Mg5VO6 (C2/m) was studied in mBEEF (remark: doubtful), where its harmonic mean of the directional hole effective masses equals 5.736 mₑ. Within r2SCAN meta-GGA, CdMgLi2N2 (R3m) (at the lattice parameters of Li2MgZnN2) is found to have a harmonic mean of the directional hole effective masses of 0.647 mₑ. Zn3CdS2Se2 (Cmm2) (at the lattice parameters of PbZn3S2Se2) was studied in HLE17, where its harmonic mean of the directional hole effective masses equals 0.502 mₑ. Within DFT-LDA, B2S2O9 (C2) ((001)-plane biaxial strain: +0.5%) (remark: doubtful) is found to have a harmonic mean of the directional hole effective masses of 3.008 mₑ. Within r2SCAN meta-GGA, Hg4Mg4S7Se (P3m1) is found to have a harmonic mean of the directional hole effective masses of 0.403 mₑ. Within DFT (PBEsol), CaHAs (Pnma) is found to have a harmonic mean of the directional hole effective masses of 0.251 mₑ, an isotropic shear modulus μ (Hill approximation) of 25.93 GPa, a VRH Young's modulus of 64.64 GPa, an isotropic Poisson ratio (VRH) of 0.247 and a longitudinal wave speed cL in a polycrystal of 4.684 km s⁻¹. Within DFT (PBEsol), Sr3Ga3Ge2TaO14 (P321) (ε_biax = +3% in the (0001) plane, all other strains zero) (remark: doubtful) is found to have a harmonic mean of the directional hole effective masses of 3.087 mₑ. Cd5S4Se (Cm) was studied in DFT (PBEsol), where its harmonic mean of the directional hole effective masses equals 0.251 mₑ, its isotropic shear modulus μ (Hill approximation) equals 17.15 GPa, its VRH Young's modulus equals 46.93 GPa, its isotropic Poisson ratio (VRH) equals 0.368 and its longitudinal wave speed cL in a polycrystal equals 4.040 km s⁻¹. Within r2SCAN+D3(BJ), CO2-III (Cmce) (+1.2% uniaxial strain along [100]) is found to have a harmonic mean of the directional hole effective masses of 2.746 mₑ, a strain-induced change in total energy of -0.100 meV/atom and a σ (uniaxial, tension positive) of 0.193 GPa. Cr3Rb3SeS5 (Cm) was studied in r2SCAN meta-GGA, where its harmonic mean of the directional hole effective masses equals 2.544 mₑ, its highest Γ-point phonon frequency of the simulation cell equals 326.0 cm-1, its maximum atom-resolved spin moment equals 2.995 Bohr magnetons and its E_mix (ref. RbCrSe2 and RbCrS2, both R3m) equals 3.218 meV/atom. Within MS0, AgAl3As2Se2 (P-4m2) is found to have a harmonic mean of the directional hole effective masses of 0.450 mₑ. TiZnCu2S4 (Pmn21) was studied in r2SCAN meta-GGA, where its harmonic mean of the directional hole effective masses equals 0.937 mₑ. Au3Ba6SbAs2 (Immm) was studied in optB88-vdW (remark: doubtful), where its harmonic mean of the directional hole effective masses equals 0.491 mₑ. Within DFT-LDA, TaSrCl7 (P21/m) is found to have a harmonic mean of the directional hole effective masses of 1.823 mₑ. Within r2SCAN meta-GGA, AgLaSrSSe2 (Cmcm) is found to have a harmonic mean of the directional hole effective masses of 0.867 mₑ. Ca2PtSe (R-3m) was studied in TASK (remark: doubtful), where its harmonic mean of the directional hole effective masses equals 0.412 mₑ. Pb2Y2ZnW2O12 (R-3) (+1% biaxial strain in the (0001) plane) was studied in TASK, where its harmonic mean of the directional hole effective masses equals 1.003 mₑ. Within HISS, monoclinic WO3 (P21/c) (+1.5% shear, axes [010] and [001]) is found to have a harmonic mean of the directional hole effective masses of 1.494 mₑ. Within DFT (PBEsol), Ba2PbS3 (P-3m1) (remark: doubtful) is found to have a harmonic mean of the directional hole effective masses of 0.813 mₑ. Within r2SCAN meta-GGA, Ga3AlN3P (R3m) is found to have a harmonic mean of the directional hole effective masses of 0.375 mₑ. Zr2AuAg3K4S8 (C2) ([001] axis strained uniaxially by -0.8%) was studied in HSE06 hybrid DFT (remark: doubtful), where its harmonic mean of the directional hole effective masses equals 0.747 mₑ. Cs2Hg2Br2I3Cl (Pm) was studied in r2SCAN meta-GGA (remark: doubtful), where its harmonic mean of the directional hole effective masses equals 1.974 mₑ. Ga4SeS3 (Cm) was studied in rev-vdW-DF2, where its harmonic mean of the directional hole effective masses equals 0.329 mₑ. α-rhombohedral B (ε_biax = +2.4% in the (11-20) plane, all other strains zero) was studied in DFT (PBEsol), where its harmonic mean of the directional hole effective masses equals 0.294 mₑ, its strain-induced change in total energy equals 12.27 meV/atom and its mean in-plane stress σ∥ (positive = tensile) equals 12.86 GPa. Experiment gives unstrained B (β-rhombohedral, R-3m) a hole mass of 1.8 m_e.